Simulation summary

Q: What does HSE06 give for Sn3Bi2Se3Te3 in C2/m (+3% biaxial strain in the (010) plane)?
A: The theoretical bandgap is 0.00 eV.

Q: What does r2SCAN give for GdGaO3 in Pnma (at 600 K)?
A: The median mean free path of heat-carrying phonons is 23 nm, the median speed of heat-carrying phonons is 2.9 km/s and the median phonon lifetime (heat-carrying modes) is 6.4 ps.

Task: estimate the r2SCAN with HSE06 band edges result for Sb on Se's site in ScSe2 in C2/m (site 4i at 0.46 0 0.79) (remark: further charges may be stable).
Answer: (3+/1+) thermodynamic transition level above the valence band edge 0.21 eV, (3+/1+) thermodynamic transition level below the conduction band edge 0.69 eV, (1+/1-) thermodynamic transition level above the valence band edge 0.40 eV and (1+/1-) thermodynamic transition level below the conduction band edge 0.50 eV

Q: What does PBEsol give for a (110) slab of Rb2PdF3Cl in Amm2 (7.1 Å film)?
A: The specific surface energy is 0.21 J/m².

Q: What does HISS give for Ga2In2As3Sb in P3m1 (remark: without LO-TO splitting)?
A: The maximum zone-center phonon frequency (no LO-TO splitting) is 265 cm^-1.

Task: estimate the r2SCAN result for samarium bismuth tungsten oxide (SmBiW2O9) in Pnma.
Answer: Sm 5d electron count per atom (filled states) 1.1, band center ε_5d − E_VBM of occupied Sm states -3.37 eV, Bi 6s electron count per atom (filled states) 1.8, band center ε_6s − E_VBM of occupied Bi states -7.89 eV, Bi 6p electron count per atom (filled states) 1.3 and band center ε_6p − E_VBM of occupied Bi states -2.97 eV

Task: estimate the HSE06 result for tin germanide (SnGe) in Cm.
Answer: electronic DOS in a window of about ±0.4 eV centered on the Fermi energy 0.068 states/eV per atom

Q: What does r2SCAN give for SrNiSn2 in Pnma?
A: The bare conduction-electron plasma energy Ep is 3.54 eV, the smallest principal Drude plasma energy ħω_p is 2.72 eV, the energy of the lowest plasmon mode is 12.34 eV, the solar absorptance αs (opaque) is 44 %, the daylight transmission at 10 nm thickness is 31 % and the width of the hyperbolic region is 0.00 eV.

Task: estimate the r2SCAN result for Au2Ga intermetallic in Cmc21.
Answer: theoretical bandgap 0.00 eV

Task: estimate the r2SCAN result for lanthanum aluminum hydride (LaAlH6) in R-3m.
Answer: modulus of elasticity in shear 47 GPa and Young's modulus E 116 GPa

Q: What does r2SCAN with spin–orbit coupling give for valence-band holes in zinc scandium rhodium oxide (ZnScRhO4) in Imma (remark: The undoped crystal's own electrons and holes change the coefficient by 10 μV/K or more up to 10¹⁸ per cm³ at 900 K, and the second set's often at heavier doping and lower temperature too. Those values hang on the gap, and on giving electrons and holes the same relaxation time. r2SCAN usually makes a gap too narrow. HSE06 gives these bands a gap of 2.66 eV)?
A: The max. power factor/τ (Seebeck magnitude ≥ 100 μV/K, T = 300 K) is 8.4 ×10¹⁰ W/(m K² s).

Task: estimate the LDA result for K2CdSiTe4 in I-42m.
Answer: theoretical minimum direct band gap 1.066 eV

Task: estimate the r2SCAN result for zirconium palladium carbide (Zr3PdC) in Cmcm.
Answer: color coordinate L* 78, CIELAB a* -1, b* value 13 and C* (CIELAB color) 13

Task: estimate the r2SCAN+rVV10 result for niobium sulfide (Nb5S8) in P312.
Answer: enthalpy of formation -1.33 eV/atom

Task: estimate the r2SCAN+rVV10 with HSE06 band edges result for a V_Cd center in CdInAsS in R3m (in the growth that favours it most) (remark: further charges may be stable).
Answer: formation energy E_f of the defect with charge -1 for a Fermi level at the top of the valence band 2.43 eV and formation energy E_f of the defect with charge -2 for a Fermi level at the top of the valence band 2.97 eV

Task: estimate the r2SCAN result for HfOS in P213.
Answer: phonon contribution to the Helmholtz free energy (T = 50 K) 55 meV per atom, phonon contribution to the Helmholtz free energy (T = 100 K) 53 meV per atom, phonon contribution to the Helmholtz free energy (T = 200 K) 41 meV per atom, phonon contribution to the Helmholtz free energy (T = 298 K) 22 meV per atom, phonon contribution to the Helmholtz free energy (T = 600 K) -77 meV per atom and phonon contribution to the Helmholtz free energy (T = 1000 K) -265 meV per atom